Formula & Symmetry & Method & Debye temperature ΘD from the average sound velocity [K] \\
\hline
Al₃GaN₂P₂ & Cmm2, No. 35 & MACE-MPA-0 (machine-learned potential) & 509.0 \\